DFT results

KNa₂CuO₂ (I4mm)
functional: DFT-r2SCAN
volume of the unit cell: 201.1 Å³
number of formula units Z: 2

pyrite-type OsS2 (Pa-3)
functional: DFT-PBE
volume of the unit cell (Z = 4): 181.0 Å³

CsAcTe2 (R-3m)
functional: DFT-PBEsol
volume of the unit cell (hexagonal axes, Z = 3): 532.7 Å³
volume per atom: 44.39 Å³

Sn (Pm-3m)
functional: CHGNet 0.3.0 (machine-learned potential)
volume of the unit cell: 31.15 Å³
number of atoms in the cell: 1

SrTiO₃ (STO) (R3c)
functional: DFT-r2SCAN
volume of the unit cell (hexagonal axes, 30 atoms): 358.8 Å³

YPd2Si2 (I4/mmm)
functional: DFT-PBEsol
volume of the unit cell: 166.2 Å³
number of formula units Z: 2

Sr₄Ca₃Co₄Sn(PO₄)₈ (P1)
functional: r²SCAN+U
volume of the unit cell (Z = 1): 659.9 Å³
volume per atom: 12.69 Å³

CeY₂Pb₇ (Cmmm)
functional: DFT-r2SCAN
volume of the unit cell: 576.6 Å³
number of formula units Z: 2
volume per atom: 28.83 Å³